compound, space group, system, theory, result
pectolite (NaCa2Si3O8(OH)), -, "F_{O}, Wyckoff site 2i, x = 0.37, y = 0.71, z = 0.35", r²SCAN with HSE06 band edges, (1+/1-) defect level above the top of the valence band 5.28 eV; (1+/1-) defect level below the bottom of the conduction band 1.48 eV
Co2Ir, No. 63, -, DFT-r2SCAN, unscreened plasma energy of the conduction electrons 5.41 eV; smallest eigenvalue of the unscreened plasma frequency tensor 4.02 eV; LSPR quality factor −ε′/ε″ (λ = 633 nm) 0.17; solar-weighted absorptance of an optically thick sample 32 %; luminous transmittance T_lum for a 10 nm thin film 10 %; width of the hyperbolic region 0.00 eV